DFT results

r²SCAN predicts that Sc2MgSi2 [P4/mbm] has a plasma frequency of 2.78 eV, an RMS Fermi velocity of 4.32 ×10⁵ m/s, a product of electrical resistivity ρ and carrier mean free path λ of 28.3 ×10⁻¹⁶ Ω m², a plasma frequency along the direction where it is lowest of 2.41 eV, a largest intraband plasma frequency of 3.41 eV and a figure of merit ρλ along the optimal transport axis of 18.3 ×10⁻¹⁶ Ω m².
r²SCAN+rVV10 predicts that Bi₂AuAs [R3m, No. 160] has a plasma frequency of 6.01 eV, an RMS Fermi velocity of 9.48 ×10⁵ m/s, a product of electrical resistivity ρ and carrier mean free path λ of 14.1 ×10⁻¹⁶ Ω m², a plasma frequency along the direction where it is lowest of 5.49 eV, a largest intraband plasma frequency of 6.92 eV and a figure of merit ρλ along the optimal transport axis of 11.5 ×10⁻¹⁶ Ω m².